formula; space group; case; theory; remark; E_surf [J/m2]
copper oxide Cu2O3; Fdd2; (311) surface plane; r2SCAN; may be polar; 0.94
α-La3Al11; -; (123) surface plane, outermost layer 2 Al, subsurface Al; r2SCAN; -; 0.96
Rb3BAs2; C2/c; (110) surface, 13.0 Å film; HSE06; -; 0.20
PdB5P7O26; P2; (001) surface; r2SCAN; may be polar; 1.89
ruthenium nickel silicide Ru4NiSi5; C2/m; (100) surface plane, d_slab = 5.9 Å; LDA; doubtful: it includes the strain energy of another functional's geometry; 2.01
CaBe8Cd7Sn16P32; P-4; (210) surface plane; r2SCAN; may be polar; 0.83
Co4Pd12S7; I-43m; (110) surface; r2SCAN; -; 1.12
intermetallic YPdIn; P-62m; (20-21) surface plane; r2SCAN; -; 1.20
thorium protactinium telluride ThPa2Te2; I4/mmm; (001) surface plane; r²SCAN+rVV10; -; 1.02
Hf2ZrC2N; P-3m1; (10-10) surface, 5.6 Å film; PBEsol; -; 4.02
Hf4ON; P2_1/c; (100) surface plane; r2SCAN; -; 1.78
tantalum iron germanide Ta2Fe3Ge; P6_3/mmc; (10-10) surface plane; r2SCAN; -; 2.52
calcium palladium phosphide Ca3Pd2P4; C2/m; (010) surface plane, outermost layer Ca3Pd2P4, subsurface Ca3Pd2P4; r2SCAN; -; 1.01
MgCd3S4; Pmn21; (010) surface; r²SCAN+rVV10; -; 0.55
gadolinium indium oxide GdInO3; Pnma; (100) surface plane, d_slab = 8.8 Å; r2SCAN; -; 1.35
scandium nickel phosphide ScNiP; Pnma; (001) surface plane, d_slab = 3.5 Å; HSE06; doubtful: it includes the strain energy of another functional's geometry; 1.89
intermetallic Ti2TaRe2Au2; I4/mmm; (001) surface plane; r2SCAN; -; 1.59
intermetallic HfRuGa; P-62m; (20-21) surface plane; r2SCAN; -; 1.96
intermetallic Lu2Cu3Zn8Al6; R-3m; (10-11) surface plane; r2SCAN; -; 1.22
intermetallic LaHg2; P6/mmm; (11-22) surface plane; r2SCAN; -; 0.76
copper scandium sulfide CuSc5S8; F-43m; (210) surface plane; r2SCAN; -; 0.67
La10Si8O3; P6/mmm; (10-10) surface, ending in half a plane of La2O2 over La; r2SCAN; -; 0.90
uranium oxide UO3; C2/c; (111) surface plane; r2SCAN; -; 0.45
copper zirconium sulfide Cu4ZrS4; I-42m; (001) surface plane, d_slab = 16.0 Å; r2SCAN; -; 0.23
Zr19N20; R3m; (10-11) surface; r2SCAN; -; 1.96
silver zinc indium telluride AgZn2InTe4; I-4; (102) surface plane; r²SCAN+rVV10; -; 0.42
Cd2SiAs2Br2; I-42d; (101) surface; r²SCAN+rVV10; may be polar; 0.50
potassium cadmium oxide K2CdO2; Pbcn; (010) surface plane; r²SCAN+rVV10; -; 0.66
CsC6O3NH4; P21/c; (001) surface; r2SCAN; -; 0.08
ZrSSe; Pnma; (010) surface, 5.8 Å film; HSE06; -; 0.89
VPd3; Pm-3m; (111) surface, 11.1 Å film; LDA; doubtful: it includes the strain energy of another functional's geometry; 2.16
intermetallic BaSr2Ca3; P4/mmm; (110) surface plane, d_slab = 13.0 Å; HSE06; doubtful: it includes the strain energy of another functional's geometry; 0.34